Computed values

Compound & Space group & Case & Theory & Result \\
\hline
BiNiTaO6 & P42nm, tetragonal & - & r2SCAN+U & vibrational entropy (50 K) 12.6 J/(mol K); vibrational entropy (100 K) 45.9 J/(mol K); vibrational entropy (200 K) 118.8 J/(mol K); vibrational entropy (298 K) 180.9 J/(mol K); vibrational entropy (600 K) 316.8 J/(mol K); vibrational entropy (1000 K) 426.6 J/(mol K) \\
PtTeCl & P42/mmc, tetragonal & - & r2SCAN+rVV10 & energy above hull 0.0 meV/atom; cohesive energy 3.89 eV/atom; states at Fermi level 0.25 per eV per atom; unenhanced Sommerfeld coefficient 1.77 mJ/(mol K²); density 7.72 g/cm³; formation energy with spin-orbit coupling -0.545 eV/atom \\
AcCuSb2 & P4/nmm & - & r2SCAN+rVV10 & energy above hull 0.0 meV/atom; cohesive energy 4.20 eV/atom; states at Fermi level 0.29 per eV per atom; unenhanced Sommerfeld coefficient 2.68 mJ/(mol K²); density 8.34 g/cm³; formation energy with spin-orbit coupling -0.805 eV/atom \\
ScCo2Ga2 & I4/mmm, tetragonal & on the lattice of YCo2Ga2 & PBEsol+DMFT & electronic heat capacity coefficient γ 8.585 mJ/(mol K²) \\
KCuPuSe2S & P21/m, monoclinic & - & r2SCAN+rVV10 & energy above hull 45 meV/atom; cohesive energy 4.22 eV/atom; states at Fermi level 0.49 per eV per atom; unenhanced Sommerfeld coefficient 6.90 mJ/(mol K²); density 5.72 g/cm³; formation energy with spin-orbit coupling -1.349 eV/atom \\
Ti2Ir2GaAl & P-6m2 & - & r²SCAN & energy above hull 105 meV/atom; cohesive energy 5.82 eV/atom; states at Fermi level 0.40 per eV per atom; unenhanced Sommerfeld coefficient 5.70 mJ/(mol K²); density 10.8 g/cm³; formation energy with spin-orbit coupling -0.802 eV/atom \\
tantalum triselenide (TaSe3) & P21/m, monoclinic & - & r2SCAN+rVV10, harmonic, at constant volume & harmonic heat capacity at 298 K by r2SCAN 94.4 J/(mol K) \\
EuRu4B4 & I41/acd & - & r²SCAN & energy above hull 59 meV/atom; cohesive energy 6.19 eV/atom; states at Fermi level 0.88 per eV per atom; unenhanced Sommerfeld coefficient 18.63 mJ/(mol K²); density 9.44 g/cm³ \\
HfTi3N4 & Cmmm, orthorhombic & - & r²SCAN & vibrational entropy (50 K) 4.8 J/(mol K); vibrational entropy (100 K) 27.2 J/(mol K); vibrational entropy (200 K) 86.4 J/(mol K); vibrational entropy (298 K) 140.0 J/(mol K); vibrational entropy (600 K) 259.2 J/(mol K); vibrational entropy (1000 K) 356.0 J/(mol K) \\
Hf2AlB6 & - & (10-10) slab, about 9 Å thick ({11-20} on the underlying hexagonal axes), with Nb for the outermost Hf & PBEsol+DMFT & electronic heat capacity coefficient γ 7.299 mJ/(mol K²) \\
MgSc2Pd3 & P4/mmm, tetragonal & +3.6% uniaxial strain along [110] & PBEsol+DMFT & electronic heat capacity coefficient γ 7.098 mJ/(mol K²) \\
Mg3Ni2In2 & R-3m & - & PBEsol+DMFT & electronic heat capacity coefficient γ 5.978 mJ/(mol K²) \\